Computed values

* Pb<sub>2</sub>La<sub>4</sub>Cl<sub>3</sub> (No. 164): GGA-PBEsol Allen–Dynes log-average phonon frequency (SOC included) 9.8 meV, intrinsic London penetration depth including spin-orbit interaction 139 nm, ξ<sub>0</sub> (clean limit, with SOC) 1032 nm, twice the first moment of the Eliashberg function α²F(ω) with SOC 62 meV²